Computed values

GeTaSe4 (Cmc21) | r2SCAN+rVV10 | magnetic moment: 0.00 μB per formula unit
olivine LiFeAsO4 (Pnma) | r2SCAN+U | magnetic moment: 0.00 μB per formula unit
MnRu2As (Fm-3m) | OFR2 (remark: other calculations of this phase find no net moment) | net magnetic moment: 3.93 μB per formula unit
Nb2Mo8Mn (C2/m) | DFT (r2SCAN) | total spin moment: 0.00 μB/formula unit